{"compound": "Hf3Zr6N (hafnium zirconium nitride)", "space_group": "Cmc21", "method": "DFT-r2SCAN", "states at Fermi level with spin-orbit coupling [per eV per atom]": 0.67, "cohesive energy with spin-orbit coupling [eV/atom]": 6.05}